Computed values

Compound; Symmetry; Functional; Elastic constant (C11) [GPa]; Elastic constant (C12) [GPa]; Elastic constant (C13) [GPa]; Elastic constant (C22) [GPa]; Elastic constant (C23) [GPa]; Elastic constant (C33) [GPa]
Sc₄Sb₃S; Cmmm; r2SCAN; 136; 27.0; 63.4; 175; 28.9; 129